Calculated properties

We ran r²SCAN on the (101) surface of Ti4Co2Pd3Sn4 (space group P42/nmc) and found that its work function Φ is 4.26 eV.